Calculated properties

[PET-OMAD-S (machine-learned potential)] rock-salt tin telluride: cell volume = 247.8 Å³, number of atoms in the cell = 8
[r²SCAN] AlRu₅Hf₂B₂ (space group P4/mbm): conventional cell volume (20 atoms) = 263.4 Å³, volume per atom = 13.17 Å³
[PBE] MgAl2 (space group Cmcm): unit cell volume (12 atoms) = 220.1 Å³, volume per atom = 18.34 Å³
[WC] VWN (space group P3m1): unit cell volume = 33.86 Å³, number of atoms in the cell = 3
[r2SCAN+U] MnZnGe₂O₆ (space group C2/c): conventional cell volume (Z = 4) = 492.8 Å³, volume per atom = 12.32 Å³
[HSE06] wurtzite MgS (space group P63mc): cell volume (4 atoms) = 90.75 Å³
[r²SCAN] Ag₂SrS₂ (space group I4₁/amd): cell volume V = 478.1 Å³, number of formula units Z = 4
[r²SCAN] IrYSi (space group Pnma): unit cell volume = 214.9 Å³, number of atoms in the cell = 12, volume per atom = 17.91 Å³